Computed values

CuLa3Se7Sn (space group P63), +2% biaxial strain parallel to (0001)
functional: PBEsol
energy relative to the unstrained structure: 5.497 meV atom⁻¹
mean in-plane stress σ$_{∥}$ (positive = tensile): 1.750 GPa

Y2AsO (space group R-3m)
functional: r2SCAN
Y 4d PDOS at E$_{F}$ (states/eV/Y atom): 0.57
As 4s PDOS at E$_{F}$ (states/eV/As atom): 0.004
As 4p PDOS at E$_{F}$ (states/eV/As atom): 0.097
O 2p PDOS at E$_{F}$ (states/eV/O atom): 0.082